DFT (r2SCAN) predicts that CeTiGe (No. 139) has a plasma frequency of 1.69 eV, a rms Fermi velocity of 2.46 ×10⁵ m/s, a resistivity times mean free path of 47.8 ×10⁻¹⁶ Ω m², a lowest plasma frequency of 1.03 eV, a highest plasma frequency of 1.94 eV and a resistivity times mean free path along best axis of 36.8 ×10⁻¹⁶ Ω m².

DFT (r2SCAN) predicts that YMg7Cu5 (No. 44) has a plasma frequency of 4.08 eV, a rms Fermi velocity of 5.03 ×10⁵ m/s, a resistivity times mean free path of 16.2 ×10⁻¹⁶ Ω m², a lowest plasma frequency of 3.74 eV, a highest plasma frequency of 4.41 eV and a resistivity times mean free path along best axis of 13.6 ×10⁻¹⁶ Ω m².

DFT (r2SCAN) gives ZrNi2P2 (I4/mmm) a plasma frequency of 3.87 eV, a rms Fermi velocity of 4.71 ×10⁵ m/s, a resistivity times mean free path of 17.2 ×10⁻¹⁶ Ω m², a lowest plasma frequency of 3.83 eV, a highest plasma frequency of 3.89 eV and a resistivity times mean free path along best axis of 17.0 ×10⁻¹⁶ Ω m².

DFT (r2SCAN) predicts that Ca12Ag6In (No. 204) has a plasma frequency of 2.33 eV, a rms Fermi velocity of 2.88 ×10⁵ m/s and a resistivity times mean free path of 28.5 ×10⁻¹⁶ Ω m².

DFT (r2SCAN) predicts that FeCo7Rh2 (No. 2) has a plasma frequency of 5.33 eV, a rms Fermi velocity of 4.22 ×10⁵ m/s, a resistivity times mean free path of 9.54 ×10⁻¹⁶ Ω m², a lowest plasma frequency of 5.14 eV, a highest plasma frequency of 5.67 eV and a resistivity times mean free path along best axis of 8.84 ×10⁻¹⁶ Ω m².

DFT (r2SCAN) predicts that NbNi4Pd (No. 216) has a plasma frequency of 3.23 eV, a rms Fermi velocity of 3.07 ×10⁵ m/s, a resistivity times mean free path of 15.4 ×10⁻¹⁶ Ω m² and a spin polarisation of current of -40 %.

DFT (r2SCAN) gives Nb3S4 (No. 176) a plasma frequency of 1.72 eV, a rms Fermi velocity of 2.04 ×10⁵ m/s, a resistivity times mean free path of 40.7 ×10⁻¹⁶ Ω m², a lowest plasma frequency of 0.86 eV, a highest plasma frequency of 2.73 eV and a resistivity times mean free path along best axis of 18.1 ×10⁻¹⁶ Ω m².

DFT (r2SCAN) gives Sr3Rh2Ga9 (Immm) a plasma frequency of 3.33 eV, a rms Fermi velocity of 4.98 ×10⁵ m/s, a resistivity times mean free path of 24.0 ×10⁻¹⁶ Ω m², a lowest plasma frequency of 2.36 eV, a highest plasma frequency of 4.12 eV and a resistivity times mean free path along best axis of 16.3 ×10⁻¹⁶ Ω m².

DFT (r2SCAN) gives Eu3BeO5 (No. 62) a plasma frequency of 0.38 eV, a rms Fermi velocity of 0.22 ×10⁵ m/s, a resistivity times mean free path of 84.0 ×10⁻¹⁶ Ω m², a lowest plasma frequency of 0.24 eV, a highest plasma frequency of 0.49 eV and a resistivity times mean free path along best axis of 51.9 ×10⁻¹⁶ Ω m².

DFT (r2SCAN) predicts that CaYRhGe2 (No. 12) has a plasma frequency of 3.05 eV, a rms Fermi velocity of 4.34 ×10⁵ m/s, a resistivity times mean free path of 25.5 ×10⁻¹⁶ Ω m², a lowest plasma frequency of 1.68 eV, a highest plasma frequency of 4.42 eV and a resistivity times mean free path along best axis of 13.3 ×10⁻¹⁶ Ω m².

DFT (r2SCAN) gives Ba3Pd3Zn (No. 12) a plasma frequency of 2.17 eV, a rms Fermi velocity of 3.80 ×10⁵ m/s, a resistivity times mean free path of 43.4 ×10⁻¹⁶ Ω m², a lowest plasma frequency of 1.92 eV, a highest plasma frequency of 2.39 eV and a resistivity times mean free path along best axis of 33.7 ×10⁻¹⁶ Ω m².

DFT (r2SCAN) gives NiAl14 (P42/mnm) a plasma frequency of 6.14 eV, a rms Fermi velocity of 7.77 ×10⁵ m/s, a resistivity times mean free path of 10.7 ×10⁻¹⁶ Ω m², a lowest plasma frequency of 6.03 eV, a highest plasma frequency of 6.37 eV and a resistivity times mean free path along best axis of 10.0 ×10⁻¹⁶ Ω m².

DFT (r2SCAN) predicts that MnPtAu2 (P4/mmm) has a plasma frequency of 4.57 eV, a rms Fermi velocity of 8.23 ×10⁵ m/s, a resistivity times mean free path of 20.3 ×10⁻¹⁶ Ω m², a lowest plasma frequency of 3.84 eV, a highest plasma frequency of 4.90 eV and a resistivity times mean free path along best axis of 17.3 ×10⁻¹⁶ Ω m².

DFT (r2SCAN) gives Sc2AgSn (No. 225) a plasma frequency of 2.85 eV, a rms Fermi velocity of 3.60 ×10⁵ m/s, a resistivity times mean free path of 26.4 ×10⁻¹⁶ Ω m² and a spin polarisation of current of -57 %.

DFT (r2SCAN) predicts that BaMg4Ag2Au (R-3m) has a plasma frequency of 4.48 eV, a rms Fermi velocity of 5.93 ×10⁵ m/s, a resistivity times mean free path of 16.7 ×10⁻¹⁶ Ω m², a lowest plasma frequency of 2.62 eV, a highest plasma frequency of 5.16 eV and a resistivity times mean free path along best axis of 13.4 ×10⁻¹⁶ Ω m².

DFT (r2SCAN) gives SrPdSn (No. 189) a plasma frequency of 3.83 eV, a rms Fermi velocity of 5.97 ×10⁵ m/s, a resistivity times mean free path of 21.4 ×10⁻¹⁶ Ω m², a lowest plasma frequency of 3.42 eV, a highest plasma frequency of 4.02 eV and a resistivity times mean free path along best axis of 20.6 ×10⁻¹⁶ Ω m².